Simulation summary

DFT-r2SCAN run on RbLiWO4 (space group Cc, no. 9) finished: hole mass (along c) = 4.4 m_e, hole mass (along b) = 12 m_e, hole mass (normal to the bc plane) = 23 m_e
DFT-HSE06 run on BiNbO4 (space group P-1, no. 2), Pt_Bi defect (7-fold site), 25% Pt finished: lattice constant a = 5.598 Å, lattice constant b = 7.723 Å, lattice constant c = 7.973 Å, change in volume per atom = 1.887 %
MVS run on Ti2Si3C5 (space group Imm2) finished: mean electron effective mass = 0.50 electron masses
r2SCAN+rVV10 run on C8H14O12Zn (space group P-1) finished: elastic constant (C11) = 38.2 GPa, elastic constant (C12) = 15.4 GPa, elastic constant (C13) = 22.7 GPa, elastic constant (C22) = 32.1 GPa, elastic constant (C23) = 28.7 GPa, elastic constant (C33) = 88.7 GPa
DFT-r2SCAN run on BaBi2O6 (space group P-31m, no. 162) finished: rms displacement along one axis at 298 K (Ba) = 0.106 Å, rms displacement along one axis at 298 K (Bi) = 0.084 Å, rms displacement along one axis at 298 K (O) = 0.111 Å
r2SCAN with spin–orbit coupling run on CuPO3 (space group R-3), holes (remark: The holes are so heavy that they may hop rather than move in bands, which the calculation assumes) finished: Seebeck coefficient at 600 K (doping 1e+18 per cm³) = 868 μV/K, Seebeck coefficient at 600 K (doping 1e+19 per cm³) = 670 μV/K, Seebeck coefficient at 600 K (doping 1e+20 per cm³) = 471 μV/K, Seebeck coefficient at 600 K (doping 1e+21 per cm³) = 270 μV/K
r2SCAN+rVV10 run on MoSe2 (space group P-6m2, no. 187), (0001) facet finished: surface ionization energy = 5.57 eV
rSCAN run on ordered Sn0.5Si0.5C3 (space group Amm2, no. 38) (remark: doubtful: the k-mesh, or the interpolation on it, may be too coarse) finished: reflectance at 589 nm = 13.62 %, refractive index at 589 nm = 1.580, extinction coefficient at 589 nm = 0.812